Computed values

formula  system  method  remark  result
amorphous WO3  As-on-W substitution, mean across sites  HSE06  this method missed its lab check; a learned potential made the glass  vertical level above valence band (charge 0 to -1) 3.13 eV; vertical level below conduction band (charge 0 to -1) 0.66 eV; vertical level above valence band (charge -2 to -1) 1.65 eV; vertical level below conduction band (charge -2 to -1) 2.09 eV; vertical level above valence band (charge -3 to -2) 0.96 eV; vertical level below conduction band (charge -3 to -2) 2.80 eV
amorphous Ta2O5  Nb-on-Ta substitution, mean across sites  HSE06  this method missed its lab check; a learned potential made the glass; often inside a band  vertical level above valence band (charge 0 to -1) 4.97 eV; vertical level below conduction band (charge 0 to -1) -0.08 eV
amorphous Si2N2O  S-on-O substitution, mean across sites  HSE06  this method missed its lab check in oxides; a learned potential made the glass; only 2 of 6 sites gave a value  vertical level above valence band (charge -1 to 0) 2.73 eV; vertical level below conduction band (charge -1 to 0) 2.15 eV
amorphous HfO2  B-on-Hf substitution, mean across sites  HSE06  this method missed its lab check; a learned potential made the glass; only 1 of 6 sites gave a value  vertical level above valence band (charge -1 to 0) 0.04 eV; vertical level below conduction band (charge -1 to 0) 5.60 eV
amorphous Zr2Al2O7  W-on-Zr substitution, mean across sites  HSE06  this method missed its lab check; a learned potential made the glass; only 3 of 6 sites gave a value; often inside a band  vertical level above valence band (charge 0 to -1) 5.54 eV; vertical level below conduction band (charge 0 to -1) -0.19 eV
amorphous In2O3  interstitial O, mean across sites  HSE06  this method missed its lab check; a learned potential made the glass  vertical level above valence band (charge -2 to -1) 0.27 eV; vertical level below conduction band (charge -2 to -1) 1.86 eV